Computed values

Experimentally, VSi2 (C40, P6222) has a density of 4.63 g/cm³. PBEsol gives orthorhombic VSi<sub>2</sub> (vanadium disilicide) [Fddd] a density of 4.76 g/cm³, an energy above competing phases of 25 meV/atom and a states at Fermi level of 0.49 per eV per atom.

r2SCAN gives orthorhombic CoFeP [Pnma] a density of 7.50 g/cm³, an energy above competing phases of -30 meV/atom, a cohesive energy of 4.69 eV/atom and a states at Fermi level of 0.25 per eV per atom.